* monoclinic ditungsten trinitride (Cm): DFT-r2SCAN Fermi-level density of states 0.024 per eV per atom
* Ti2MnSi2 (P4/mbm): DFT-r2SCAN Fermi-level density of states 0.49 per eV per atom
* tetragonal La2MnCuN (P4/mmm): DFT-r2SCAN Fermi-level density of states 0.75 per eV per atom
* orthorhombic Y3Ga3Si2 (Cmcm): DFT-r2SCAN Fermi-level density of states 0.44 per eV per atom
* tetragonal Rh2IrPt9 (P4/mmm): DFT-r2SCAN Fermi-level density of states 1.68 per eV per atom
* Ca2Ni4SnSb3 (P-4m2): DFT-r2SCAN Fermi-level density of states 0.50 per eV per atom
* CaYAg2 (P4/mmm): DFT-r2SCAN Fermi-level density of states 0.71 per eV per atom
* orthorhombic CoRh5 (Pmmm): DFT-r2SCAN Fermi-level density of states 1.28 per eV per atom
* orthorhombic CaMgPd (Pnma): DFT-r2SCAN Fermi-level density of states 0.40 per eV per atom
* monoclinic manganese(II) phosphide (C2/m): DFT-r2SCAN Fermi-level density of states 0.45 per eV per atom
* rhombohedral Hf2BSe (R-3m): DFT-r2SCAN Fermi-level density of states 0.29 per eV per atom
* Bi12AlO20 (I23): DFT-r2SCAN Fermi-level density of states 0.38 per eV per atom
* orthorhombic Ti3Ga2Sn (Cmmm): DFT-r2SCAN Fermi-level density of states 0.50 per eV per atom
* hexagonal LaAuAl (P-6m2): DFT-r2SCAN Fermi-level density of states 0.55 per eV per atom
* orthorhombic Sc2FeGe2 (Pbam): DFT-r2SCAN Fermi-level density of states 0.45 per eV per atom
* cubic Y6In2BO (Fm-3m): DFT-r2SCAN Fermi-level density of states 0.34 per eV per atom